First-principles data

MACE-MPA-0 (machine-learned potential) run on BeZnS2 (beryllium zinc sulfide) (R3m) finished: unit cell volume (hexagonal axes, 12 atoms) = 207.9 Å³, volume per atom = 17.33 Å³
HSE06 run on Cu2SrGeSb2 (P-3m1) finished: unit cell volume (Z = 1) = 137.7 Å³, volume per atom = 22.95 Å³
r2SCAN run on Sc5TaN6 (C2/m) finished: unit cell volume = 266.6 Å³, number of formula units Z = 2, volume per atom = 11.11 Å³
PET-OMAD-S (machine-learned potential) run on AgCuSb (F-43m) finished: unit cell volume (12 atoms) = 226.5 Å³
PBEsol run on Ag6Te2Se6BrCl (R3m) finished: unit cell volume (hexagonal axes, 48 atoms) = 1303 Å³
PBEsol run on V-Ag-Ga compound V2AgGa (P2_1/m) finished: unit cell volume (8 atoms) = 115.5 Å³
r2SCAN run on SrGa2Se4 (Cccm) finished: unit cell volume (28 atoms) = 762.0 Å³
HSE06 run on B2 CuPd (Pm-3m) finished: unit cell volume (Z = 1) = 27.02 Å³